Simulation summary

Task: estimate the r2SCAN+rVV10 result for Hg₂PbBr₃Cl₃ (space group R3, no. 146).
Answer: volume of the conventional unit cell (hexagonal axes, Z = 3) 781.9 Å³ and volume per atom 28.96 Å³

Q: What does r2SCAN+rVV10 give for cadmium bismuth antimonide (CdBiSb) (space group P1, no. 1)?
A: The volume of the conventional unit cell is 174.0 Å³ and the number of atoms in the cell is 6.

Q: What does SG4 give for barium calcium iridium germanide (BaCaIr₂Ge₆) (space group Amm2, no. 38)?
A: The volume of the conventional unit cell (20 atoms) is 397.9 Å³.

Task: estimate the DFT (r2SCAN) result for scandium beryllium silicide (Sc₂BeSi₃) (space group P6/mmm, no. 191).
Answer: volume of the conventional unit cell 188.3 Å³, number of formula units Z 2 and volume per atom 15.69 Å³

Q: What does CHGNet 0.3.0 (machine-learned potential) give for tin copper sulfide (Sn₂Cu₅S₇) (space group C2, no. 5)?
A: The volume of the conventional unit cell (28 atoms) is 558.4 Å³.

Task: estimate the HISS result for LaPd3B (space group Pm-3m).
Answer: volume of the conventional unit cell 84.43 Å³ and number of atoms in the cell 5

Task: estimate the DFT (r2SCAN) result for Cd₅MgS₄Te₂ (space group P3m1, no. 156).
Answer: volume of the conventional unit cell 337.8 Å³, number of formula units Z 1 and volume per atom 28.15 Å³

Q: What does DFT-PBE give for lead titanate (PbTiO₃) (space group I4/mcm, no. 140)?
A: The volume of the conventional unit cell (20 atoms) is 249.6 Å³.

Q: What does PET-OMat-S (machine-learned potential) give for lanthanum gold germanide (La₄Au₃Ge) (space group Pmm2, no. 25)?
A: The volume of the conventional unit cell (8 atoms) is 224.1 Å³.

Q: What does PBEsol+D3(BJ) give for GaSeCl (space group P21/m)?
A: The volume of the conventional unit cell (Z = 2) is 142.4 Å³ and the volume per atom is 23.73 Å³.

Q: What does optB88-vdW give for Ga₂InBSb₄ (space group R3m, no. 160)?
A: The volume of the conventional unit cell (hexagonal axes, Z = 3) is 682.9 Å³ and the volume per atom is 28.45 Å³.

Task: estimate the PET-OMAD-S (machine-learned potential) result for magnesium zinc tungsten oxide (MgZnW₂O₈) (space group P2, no. 3).
Answer: volume of the conventional unit cell 131.5 Å³ and number of formula units Z 1